DFT results

[r2SCAN] thiospinel CuTi2S4: cell volume V = 994.6 Å³, number of formula units Z = 8, volume per atom = 17.76 Å³
[HSE06] AgGeSiP3 (Cm): cell volume V (12 atoms) = 241.3 Å³
[LDA] Sr2ZnAl7 (P-4m2): cell volume V (10 atoms) = 207.5 Å³
[PBEsol] ZrW3 (Immm): cell volume V (Z = 2) = 134.3 Å³, volume per atom = 16.79 Å³